ordered In<sub>0.5</sub>Ga<sub>0.5</sub>N (P3m1) by GLLB-SC => CBM effective mass 0.10 m₀
LuGaSiO<sub>5</sub> (Pbam) by r²SCAN => CBM effective mass 0.51 m₀
CdMg<sub>2</sub>N<sub>2</sub> (P-3m1) by PBE+D3 (remark: doubtful: the gap is so narrow that the bands may be inverted) => CBM effective mass 0.07 m₀
CdZnNb2S7 (C2), -1.5% biaxial strain in the (001) plane by optB88-vdW (remark: doubtful) => CBM effective mass 1.35 m₀
CdAlInSe<sub>4</sub> (I-4) by DFT-LDA => CBM effective mass 0.13 m₀
cubic perovskite KMgH<sub>3</sub>, -2.25% uniaxial strain along [111], other dimensions held by mBJ => CBM effective mass 0.45 m₀
cubic BAs (F-43m) by r²SCAN => CBM effective mass 0.28 m₀
SnCN<sub>2</sub> (R-3m) by r²SCAN => CBM effective mass 0.45 m₀
defect chalcopyrite HgAl<sub>2</sub>S<sub>4</sub> by r2SCAN+rVV10 => CBM effective mass 0.29 m₀
ordered In<sub>0.5</sub>Al<sub>0.5</sub>N (R3m), +3% biaxial strain in the (0001) plane, other dimensions held by revPBE+D3(BJ) => CBM effective mass 0.12 m₀
ordered SnSe<sub>0.5</sub>S<sub>0.5</sub> (Pmc2<sub>1</sub>) by r²SCAN => CBM effective mass 0.28 m₀
elpasolite Cs<sub>2</sub>AgSbCl<sub>6</sub>, at 2 GPa by GGA-PBE => CBM effective mass 0.36 m₀
zinc-blende BP (F-43m), at 6 GPa by GGA-PBE => CBM effective mass 0.31 m₀; vs expt.: BP (zincblende, F-43m) at ambient pressure: electron mass = 0.67 m_e (300 K)
3C-AlN by GGA-PBE => CBM effective mass 0.36 m₀
alpha-B (R-3m), -1.6% biaxial strain in the (10-10) plane by r²SCAN (remark: doubtful) => CBM effective mass 0.70 m₀; vs expt.: unstrained B (β-rhombohedral, R-3m): electron mass = 4.5 m_e
Ge<sub>4</sub>SnSiN<sub>8</sub> (R3m), +0.5% biaxial strain in the (0001) plane by GGA-PBEsol => CBM effective mass 0.43 m₀
delafossite AgInO<sub>2</sub> (R-3m), +3.6% biaxial strain in the (0001) plane by GLLB-SC => CBM effective mass 0.34 m₀
otavite (CdCO3) (R-3c) by GGA-PBE => CBM effective mass 0.56 m₀
BaSrTi<sub>2</sub>O<sub>6</sub> (Amm2) by GGA-PBEsol => CBM effective mass 0.62 m₀
Cs2Sn2IBr4Cl (P4/mmm), 1 + 1 superlattice by MS2 => CBM effective mass 0.13 m₀
half-Heusler HfIrSb (F-43m) by r2SCAN+rVV10 => CBM effective mass 0.29 m₀
ZrTiNi<sub>2</sub>Sn<sub>2</sub> (P-4m2) by GGA-PBEsol => CBM effective mass 0.62 m₀
CuNbO<sub>3</sub> (R3c) by r²SCAN => CBM effective mass 0.96 m₀
BeZnSe<sub>2</sub> (R3m), +0.5% biaxial strain in the (0001) plane by r²SCAN (remark: doubtful) => CBM effective mass 0.18 m₀
SnO<sub>2</sub> (P-3m1) by DFT-LDA => CBM effective mass 0.28 m₀; vs expt.: SnO2 (P42/mnm): electron mass = 0.3 m_e (density-of-states)
InI (Cmcm) by GGA-PBE => CBM effective mass 0.23 m₀
Y<sub>2</sub>GeI<sub>2</sub> (R-3m) by r2SCAN+D4 => CBM effective mass 0.40 m₀
B<sub>8</sub>P<sub>7</sub>N (P3m1) by GGA-PBEsol => CBM effective mass 0.52 m₀
MgGeN<sub>2</sub> (R-3m) by GGA-PBE => CBM effective mass 0.40 m₀
scheelite-type CaMoO4 (I41/a) by r²SCAN => CBM effective mass 3.02 m₀
In4Al2B2SbAs7 (Amm2) by r²SCAN => CBM effective mass 0.07 m₀
c-BN, +1% biaxial strain in the (111) plane, other dimensions held by GGA-PBE => CBM effective mass 0.39 m₀